{"formula": "BaFeCu5As2", "sg": "Pmm2", "xc": "r2SCAN+rVV10", "formation energy [eV atom⁻¹]": -0.32}